r²SCAN+U run on PbZnMnF6 (space group P-31c) finished: 6s orbital population per Pb atom (occupied states) = 1.9, lead 6s band centre (filled states only, valence band top at zero) = -5.77 eV, 6p orbital population per Pb atom (occupied states) = 0.6, lead 6p band centre (filled states only, valence band top at zero) = -4.86 eV, 3d orbital population per Zn atom (occupied states) = 10, zinc 3d band centre (filled states only, valence band top at zero) = -4.66 eV
DFT-r2SCAN run on Ag2BiF6 (space group C2/m) finished: 2p orbital population per F atom (occupied states) = 5.7, fluorine 2p band centre (filled states only, valence band top at zero) = -3.60 eV